Computed values

Within r²SCAN, Ni2CuIn (Pmmn) is found to have a reflectance (λ = 450 nm) of 50 %, a reflectance (λ = 550 nm) of 55 %, a reflectance (λ = 633 nm) of 58 % and a reflectance (λ = 650 nm) of 59 %.

monoclinic Al2Ca2Zn (C2/m) was studied in r²SCAN, where its interband contribution to ε2 at 3 eV equals 9.5 and its interband contribution to ε2 at 5 eV equals 4.5.

Within r2SCAN+rVV10, tetragonal Ac2O2Sn (I4/mmm) is found to have an average volume per atom of 25.9 Å3/atom.

monoclinic AlCa2MoO6 (P2_1/c) was studied in r2SCAN+U, where its 11 component of the elastic stiffness tensor in Voigt notation equals 307 GPa, its 12 component of the elastic stiffness tensor in Voigt notation equals 135 GPa, its 13 component of the elastic stiffness tensor in Voigt notation equals 120 GPa, its 22 component of the elastic stiffness tensor in Voigt notation equals 302 GPa, its 23 component of the elastic stiffness tensor in Voigt notation equals 126 GPa and its 33 component of the elastic stiffness tensor in Voigt notation equals 324 GPa.